Simulation summary

MgZnSe2 (P-4m2, tetragonal), fluorine substituting for selenium, at the defect's most favorable μ limit | r2SCAN+rVV10 with HSE06 band edges | midgap formation energy 1.15 eV
1:2 ordered perovskite barium magnesium niobate, potassium substituting for barium, 2d (1/3, 2/3, z) with z = 0.33, growth limit where the defect's ΔH_f is lowest | r2SCAN with HSE06 band edges | midgap formation energy -0.15 eV
SrMg2Sb2 (P-3m1, trigonal), aluminum substituting for magnesium, at the defect's most favorable μ limit | r2SCAN+rVV10 with HSE06 band edges | midgap formation energy 0.26 eV
rhodium trifluoride (R-3c, rhombohedral), chlorine substituting for fluorine, at the defect's most favorable μ limit | r2SCAN with HSE06 band edges | midgap formation energy 0.70 eV